At the r2SCAN meta-GGA level, Ta3B4 [Immm] shows a resistivity rise at 300 K of 0.44 % per K, a resistivity at 77 K of 1.0 μΩ cm, a resistivity of 8nm wire along best of three axes at 300 K of 18 μΩ cm, a current weighted mean free path at 300 K of 12 nm, a Drude lifetime at 300 K of 13 fs and an electronic thermal conductivity by Wiedemann Franz at 300 K of 76 W/(m K).